First-principles data

Within r²SCAN, rhombohedral BiInSe (space group R-3m, No. 166) is found to have a ΔE_f of -0.42 eV/atom.
chalcopyrite lithium indium diselenide (space group I-42d, No. 122) was studied in HSEsol, where its ΔE_f equals -1.00 eV/atom.
rhombohedral Sr3Tm2S6 (space group R-3c, No. 167) was studied in HSE06, where its ΔE_f equals -2.28 eV/atom.
Within r2SCAN+U, rhombohedral CoGaO3 (space group R-3, No. 148) is found to have a ΔE_f of -1.65 eV/atom.
LiAgVO4 (space group Imma) was studied in r²SCAN, where its ΔE_f equals -1.80 eV/atom.
Within r2SCAN+rVV10, orthorhombic NaAg2SI (space group Amm2, No. 38) is found to have a ΔE_f of -0.59 eV/atom.
Within r²SCAN, orthorhombic KCuZrS3 (space group Cmcm, No. 63) is found to have a ΔE_f of -1.49 eV/atom.
Within r²SCAN, orthorhombic ordered Rb0.5Na0.5MgF3 (space group Amm2, No. 38) is found to have a ΔE_f of -3.50 eV/atom.
Within PBE, orthorhombic NdTaS3 (space group Pma2, No. 28) is found to have a ΔE_f of -1.58 eV/atom.
RbSbB2O6 (space group Pmn21) was studied in r²SCAN, where its ΔE_f equals -2.18 eV/atom.
ScW3OsB5 (space group Cmcm) was studied in r²SCAN, where its ΔE_f equals -0.46 eV/atom.
Within r2SCAN+D4, SeOCl2 (space group P-1) is found to have a ΔE_f of -0.59 eV/atom.
Within HSE06, hexagonal Zn3ScN3 (space group P63/mmc, No. 194) is found to have a ΔE_f of -0.55 eV/atom.
orthorhombic Li4BaCd (space group Cmcm, No. 63) was studied in r²SCAN, where its ΔE_f equals -0.11 eV/atom.
orthorhombic lithium carbonate (Li2CO3) (space group Cmc21, No. 36) was studied in r²SCAN, where its ΔE_f equals -2.00 eV/atom. As measured, Li2CO3 (C2/c) has a formation enthalpy of -290.8 kcal/mol (298 K).
3R-silver aluminate was studied in r²SCAN, where its ΔE_f equals -2.18 eV/atom.
rhombohedral LiCr(CO3)2 (space group R-3, No. 148) was studied in r2SCAN+U, where its ΔE_f equals -1.94 eV/atom.
Within r²SCAN, orthorhombic YThP2 (space group Pmmn, No. 59) is found to have a ΔE_f of -1.81 eV/atom.
Within vdW-DF-cx, monoclinic Sb2OSe2 (space group C2, No. 5) is found to have a ΔE_f of -0.46 eV/atom.
Within r²SCAN, tetragonal RbBr2F (space group P4/mmm, No. 123) is found to have a ΔE_f of -1.47 eV/atom.
orthorhombic CaNi4Sn (space group Cmmm, No. 65) was studied in r2SCAN+rVV10, where its ΔE_f equals -0.22 eV/atom.
Within r²SCAN, CaPtSb (space group Pnma) is found to have a ΔE_f of -1.09 eV/atom.
orthorhombic BaPdTlBi (space group Cmcm, No. 63) was studied in r2SCAN+rVV10, where its ΔE_f equals -0.64 eV/atom.
Lu2ScAu2 (space group P-3m1) was studied in r²SCAN, where its ΔE_f equals -0.66 eV/atom.